{"compound": "FeTi2W", "space_group": "P4/mmm, No. 123", "method": "r2SCAN", "hyperbolic spectral bandwidth Δ(ħω) [eV]": 0.00, "mean interband ε″ (800–2500 nm)": 49}